First-principles data

Crystal & Space group & Case & Method & Result & observed \\
\hline
NbV₂HfN₄ & P6̄m2, #187 & - & PET-OMAD-S (machine-learned potential) & min. optical phonon freq. at Γ (imag. as negative) 97.85 1/cm & - \\
tetragonal PbTiO3 & P4mm & - & DFT (PBEsol) & min. optical phonon freq. at Γ (imag. as negative) 92.66 1/cm; Tr(κL)/3 at 300 K 4.719 W/m-K; lattice thermal conductivity perpendicular to the c axis at 300 K 5.535 W/m-K; c-axis lattice thermal conductivity at 300 K 3.087 W/m-K; mean κ_lat of the monoisotopic crystal at T = 300 K 4.728 W/m-K & thermal conductivity 2 W/(m K) (single crystal) \\
AlGa₂As₃ & P3m1, #156 & -0.8% (101̄0) biaxial strain & PET-OMAD-S (machine-learned potential) & min. optical phonon freq. at Γ (imag. as negative) 51.35 1/cm & - \\
TaPbO₃ & Pm3̄m, #221 & at a pressure of 20 GPa & CHGNet 0.3.0 (machine-learned potential) & min. optical phonon freq. at Γ (imag. as negative) 69.83 1/cm & - \\